Calculated properties

Calculations on Ti2AuSn (P4/mmm) with r2SCAN meta-GGA yield a ρ × λ (worst axis) of 95.5 ×10⁻¹⁶ Ω m². Calculations on V5GaSi2 (I4/mcm) with r2SCAN meta-GGA yield a ρ × λ (worst axis) of 25.8 ×10⁻¹⁶ Ω m². Calculations on Ca3In12Ga (P4/mmm) with r2SCAN meta-GGA yield a ρ × λ (worst axis) of 24.5 ×10⁻¹⁶ Ω m². Calculations on La2IrGa8 (P4/mmm) with r2SCAN meta-GGA yield a ρ × λ (worst axis) of 38.7 ×10⁻¹⁶ Ω m².